DFT results

According to rVV10+SOC, Sc2MnRu3 [P-3m1] has a magnetic moment per atom of 0.38 Bohr magnetons per atom.

According to r2SCAN+rVV10, SnBi8Se [Imm2] has a magnetic moment per atom of 0.00 Bohr magnetons per atom.

According to r2SCAN meta-GGA, Sc4MoB4O3 [P-3m1] has a magnetic moment per atom of 0.00 Bohr magnetons per atom.

According to r2SCAN+rVV10, ZrCoGe [Pnma] has a magnetic moment per atom of 0.00 Bohr magnetons per atom.